DFT results

compound  symmetry  functional  result
Pd$_{9}$Zr$_{2}$Hf  P4/mmm, No. 123  DFT-r2SCAN  5d-projected electron count per Hf site in the occupied bands 2.7; hafnium 5d band centre (filled states only, Fermi level at zero) -4.34 eV; 4d-projected electron count per Zr site in the occupied bands 2.8; zirconium 4d band centre (filled states only, Fermi level at zero) -4.20 eV; 4d-projected electron count per Pd site in the occupied bands 9.2; palladium 4d band centre (filled states only, Fermi level at zero) -4.33 eV
Zr2Cu3Ga4  Cmce  DFT-r2SCAN  4d-projected electron count per Zr site in the occupied bands 3.1; zirconium 4d band centre (filled states only, Fermi level at zero) -1.95 eV; 3d-projected electron count per Cu site in the occupied bands 9.7; copper 3d band centre (filled states only, Fermi level at zero) -3.59 eV; 4s-projected electron count per Ga site in the occupied bands 1.1; gallium 4s band centre (filled states only, Fermi level at zero) -6.84 eV
Ti$_{2}$Y$_{2}$KO$_{5}$S$_{2}$  P4/mmm, No. 123  DFT-r2SCAN  3p-projected electron count per K site in the occupied bands 6.0; potassium 3p band centre (filled states only, Fermi level at zero) -16.08 eV; 4d-projected electron count per Y site in the occupied bands 1.3; yttrium 4d band centre (filled states only, Fermi level at zero) -5.50 eV; 3d-projected electron count per Ti site in the occupied bands 2.1; titanium 3d band centre (filled states only, Fermi level at zero) -5.57 eV
Cs5Au4I  P4/mmm  DFT-r2SCAN  5p-projected electron count per Cs site in the occupied bands 6.0; mean energy of the filled cesium 5p states measured from the valence band edge -8.52 eV; 5d-projected electron count per Au site in the occupied bands 10; mean energy of the filled gold 5d states measured from the valence band edge -2.04 eV; 5p-projected electron count per I site in the occupied bands 5.7; mean energy of the filled iodine 5p states measured from the valence band edge -1.85 eV